First-principles data

According to r2SCAN+rVV10, Ba2 Bi1 O1 Rb1 (space group P4/mmm, No. 123) has a unit cell volume of 160.6 Å³, a number of atoms in the cell of 5 and a volume per atom of 32.11 Å³.

At the DFT-PBEsol level, ZrTaCN (space group P3m1) shows a cell volume (4 atoms) of 45.46 Å³.

At the DFT (r2SCAN) level, Na1 Sb3 Zn4 (space group P63/mmc, No. 194) shows a cell volume of 396.8 Å³ and a number of formula units Z of 2.

At the hybrid DFT (HSE06) level, Zr4W (space group I4/m) shows a unit cell volume (Z = 2) of 217.7 Å³.

According to DFT (LDA), Cl1 I2 (space group C2, No. 5) has a unit cell volume (12 atoms) of 405.8 Å³ and a volume per atom of 33.81 Å³.

According to MACE-MPA-0 (machine-learned potential), Ag1 Cu1 In1 (space group I4mm, No. 107) has a unit cell volume of 104.5 Å³ and a number of atoms in the cell of 6.

At the optB86b-vdW level, Ru4GeP (space group P4mm) shows a unit cell volume of 85.00 Å³, a number of atoms in the cell of 6 and a volume per atom of 14.17 Å³.

According to DFT-PBEsol, Br5 Cu1 Fr2 (space group P4/mmm, No. 123) has a cell volume V (8 atoms) of 287.8 Å³.

At the hybrid DFT (HSE06) level, O6 Sn1 Ta2 (space group C2/m, No. 12) shows a conventional cell volume of 262.6 Å³, a number of formula units Z of 2 and a volume per atom of 14.59 Å³.

At the DFT (r2SCAN) level, CaMgHgF6 (space group Imm2) shows a volume of the conventional unit cell (Z = 2) of 226.2 Å³.

According to PET-OMat-S (machine-learned potential), Cd8Se5Te3 (space group P3m1) has a unit cell volume of 516.0 Å³ and a number of atoms in the cell of 16.

According to optB86b-vdW, Au2 Ca1 Mg1 Sn1 (space group I-4m2, No. 119) has a cell volume of 228.9 Å³ and a number of atoms in the cell of 10.

According to HSE06+D3(BJ), Hf1 S5 Se1 Ti2 (space group P3m1, No. 156) has a conventional cell volume of 174.9 Å³, a number of formula units Z of 1 and a volume per atom of 19.44 Å³.

At the r2SCAN+U level, Fe1 Li2 Lu2 O5 (space group Cm, No. 8) shows a cell volume V of 223.8 Å³, a number of atoms in the cell of 20 and a volume per atom of 11.19 Å³.

At the DFT (r2SCAN) level, Tl2At3 (space group I41/amd) shows a unit cell volume of 850.8 Å³ and a number of atoms in the cell of 20.

At the r2SCAN+U level, nickel(II) metavanadate (space group Amm2, No. 38) shows a unit cell volume (18 atoms) of 260.1 Å³.

According to DFT-PBEsol, ScCu2PS2 (space group I4/mmm) has a volume of the conventional unit cell (Z = 2) of 213.7 Å³.

According to r2SCAN+rVV10, CaZn2N2 (space group P-3m1) has a cell volume of 60.65 Å³ and a number of atoms in the cell of 5.

According to CHGNet 0.3.0+D3(BJ) (machine-learned potential), 2H-tungsten(IV) selenide has a conventional cell volume of 120.3 Å³ and a number of formula units Z of 2.

According to DFT-PBEsol, Cd4 Se3 Te3 Zn2 (space group Cm, No. 8) has a volume of the unit cell of 696.6 Å³ and a number of formula units Z of 2.

According to DFT (r2SCAN), Au2 Rh1 Y3 Zn3 (space group P-62m, No. 189) has a volume of the unit cell (9 atoms) of 181.0 Å³.

According to hybrid DFT (HSE06), C1 Mn4 N1 (space group Fdd2, No. 43) (remark: doubtful) has a unit cell volume (48 atoms) of 574.6 Å³.

At the PET-OMat-S (machine-learned potential) level, FeBi2 (space group I4/mcm) shows a volume of the conventional unit cell (Z = 4) of 284.7 Å³.

According to hybrid DFT (HSE06), B2 La1 O1 Rh2 (space group I4/mmm, No. 139) has a volume of the unit cell (12 atoms) of 149.7 Å³ and a volume per atom of 12.47 Å³.